First-principles data

Tl3InP2As2 (C2) was studied in r²SCAN, where its average distance from the As site to its 4 nearest neighbors equals 2.688 Å. BiAsO4 (Pbcn) was studied in r²SCAN (remark: doubtful: two programs disagree under PBEsol), where its average distance from the As site to its 4 nearest neighbors equals 1.699 Å.